{"compound": "TiC", "space_group": "I4/mmm", "method": "GGA-PBEsol", "volume of the unit cell [Å³]": 39.57, "number of formula units Z": 2, "volume per atom [Å³]": 9.892}
{"compound": "Sb₂Br₉", "space_group": "P3̄m1", "method": "r2SCAN+rVV10", "unit-cell volume (Z = 1) [Å³]": 441.8}
{"compound": "TlCuScBr₆", "space_group": "C2", "method": "r2SCAN+rVV10", "cell volume V [Å³]": 554.0, "number of atoms in the cell": 18}
{"compound": "Y₄HfN₅", "space_group": "I4/m", "method": "PET-OMat-S (machine-learned potential)", "unit cell volume (20 atoms) [Å³]": 279.0}
{"compound": "ZrPt₅Sb", "space_group": "P4/mmm", "method": "HSE", "unit cell volume [Å³]": 122.7, "number of formula units Z": 1}
{"compound": "SrMgHg₂In₂", "space_group": "P3̄m1", "method": "MS1", "unit cell volume [Å³]": 156.4, "number of formula units Z": 1, "volume per atom [Å³]": 26.07}
{"compound": "Pa₂GeS", "space_group": "P4/mmm", "method": "r²SCAN", "unit-cell volume (Z = 1) [Å³]": 92.08}
{"compound": "BaHgS₂", "space_group": "Pmc2₁", "method": "r2SCAN+rVV10", "volume of the conventional unit cell [Å³]": 444.5, "number of atoms in the cell": 16}